{"formula": "iron borate", "sg": "Pnma", "case": "temp. 600 K", "xc": "r2SCAN+U", "median mean free path of heat-carrying phonons [nm]": 15, "median vg of heat-carrying phonons [km/s]": 4.1, "median τph (heat carriers) [ps]": 2.6}
{"formula": "CoPd2NiSi4", "sg": "Pm", "case": "-3% biaxial strain in the (001) plane", "xc": "DFT (r2SCAN)", "maximum first-shell bond length around nickel [angstrom]": 2.762, "lattice strain Δd/d0 of the (001) planes [%]": 2.411}
{"formula": "RbCu2Br3", "sg": "Cmcm", "xc": "r2SCAN+rVV10", "average volume per atom [Å³/atom]": 27.1}
{"formula": "amorphous As20Ge44Te36", "xc": "r2SCAN with HSE06's shift", "remark": "a learned potential made the glass", "index of refraction at 1550 nm": 4.519}